Computed values

Within MACE-MPA-0 (machine-learned potential), AgMgVSO3 [P1] is found to have a unit cell volume (7 atoms) of 130.9 Å³ and a volume per atom of 18.70 Å³.
Within rigid-ion Morse (force field), O8Si3Sn [#143] is found to have a cell volume V (12 atoms) of 221.9 Å³.
Within DFT-r2SCAN, CaO6V2 [#60] is found to have a cell volume (Z = 4) of 406.1 Å³.
Br4OTe [#87] was studied in r2SCAN+rVV10, where its unit cell volume (Z = 2) equals 321.5 Å³.
Within rev-vdW-DF2, BaS2 [Cmce] is found to have a unit cell volume (Z = 4) of 353.6 Å³ and a volume per atom of 29.47 Å³.
Within DFT-r2SCAN, Pb2SeTe [#227] is found to have a volume of the unit cell of 2053 Å³ and a number of formula units Z of 16.
Li2O [#136] was studied in DFT-PBEsol, where its cell volume V equals 56.13 Å³ and its number of atoms in the cell equals 6.
Within DFT-r2SCAN, CCrNi [#62] is found to have a conventional cell volume (Z = 8) of 225.1 Å³.
In4NPBi2 [P3m1] was studied in DFT-r2SCAN (remark: doubtful: this method may have relaxed the cell to another structure than the given one), where its volume of the unit cell equals 226.5 Å³ and its number of atoms in the cell equals 8.
Al2As3GaInP [#6] was studied in HISS, where its cell volume (8 atoms) equals 185.2 Å³.
Within DFT-PBE, MgGa [I41/a] is found to have a volume of the unit cell (32 atoms) of 630.4 Å³.
antipolar orthorhombic O2Zr was studied in r2SCAN0, where its unit cell volume equals 266.9 Å³ and its number of atoms in the cell equals 24.